Compound	Symmetry	Theory	Remark	Result
LaTlI	P$\bar{3}$m1	HSE06+D3	-	conventional cell volume (6 atoms) 224.1 Å³; volume per atom 37.35 Å³
rock-salt SrS	Fm$\bar{3}$m	PBEsol	-	conventional cell volume (Z = 4) 212.6 Å³
LiTaPt$_2$	P4/mmm	MACE-MPA-0 (machine-learned potential)	-	conventional cell volume 60.15 Å³; number of formula units Z 1
Au3PSe	R3m	rev-vdW-DF2	-	conventional cell volume (hexagonal axes, 15 atoms) 322.0 Å³
Ba$_2$CoZnN	P4/mmm	PBEsol	-	conventional cell volume (5 atoms) 113.4 Å³; volume per atom 22.68 Å³
Ir$_2$CuZn	P4mm	optB88-vdW	-	conventional cell volume (Z = 1) 55.98 Å³; volume per atom 13.99 Å³
LiBTe$_2$	P3m1	LDA	-	conventional cell volume (4 atoms) 88.47 Å³
WNb$_3$S$_7$Te	Pm	rev-vdW-DF2	-	conventional cell volume 239.9 Å³; number of formula units Z 1
K$_3$Cr$_2$P$_3$S$_{12}$	P2$_1$/c	r2SCAN	-	conventional cell volume (Z = 4) 2181 Å³
ScSeO$_3$Cl	P2$_1$/m	PBEsol	-	conventional cell volume 206.0 Å³; number of atoms in the cell 12
TiRhCoZn	F$\bar{4}$3m	r2SCAN	-	conventional cell volume (16 atoms) 206.6 Å³
Ga$_2$Si$_2$O$_7$	P2$_1$/c	PBEsol	-	conventional cell volume 242.1 Å³; number of atoms in the cell 22
Mo$_2$RhCo	Pmmm	PET-OMat-S (machine-learned potential)	-	conventional cell volume 55.50 Å³; number of formula units Z 1; volume per atom 13.87 Å³
TaNbS8	P422	PET-OMat-S (machine-learned potential)	-	conventional cell volume 186.4 Å³; number of formula units Z 1
NaMoSe$_3$	Pm$\bar{3}$m	PET-MAD-S 1.6 (machine-learned potential)	-	conventional cell volume 124.1 Å³; number of atoms in the cell 5; volume per atom 24.81 Å³
Hf$_3$TiRh$_4$Ge$_4$	Pm	PBEsol	-	conventional cell volume 189.4 Å³; number of formula units Z 1
LaY$_3$O$_4$F$_4$	I4mm	SCAN+rVV10	-	conventional cell volume 332.7 Å³; number of atoms in the cell 24; volume per atom 13.86 Å³
CaSrTi$_2$O$_6$	P4/mmm	PBEsol	-	conventional cell volume 116.2 Å³; number of atoms in the cell 10
SrCa$_3$Cd$_4$P$_6$	Cm	HSE06	-	conventional cell volume 642.2 Å³; number of formula units Z 2; volume per atom 22.94 Å³
BaPt$_3$Ni$_2$	P6/mmm	HSE06	-	conventional cell volume 104.1 Å³; number of atoms in the cell 6
ZnGa$_2$TeSe$_3$	P2/m	r2SCAN+rVV10	-	conventional cell volume 350.1 Å³; number of atoms in the cell 14
FeS	P$\bar{6}$m2	r2SCAN	not the ground state; doubtful	conventional cell volume 30.45 Å³; number of atoms in the cell 2
Na$_2$Cu$_2$ZrSe$_4$	C2/m	r2SCAN	-	conventional cell volume 376.7 Å³; number of formula units Z 2
PdPO$_4$	C2/c	r2SCAN	-	conventional cell volume (24 atoms) 273.6 Å³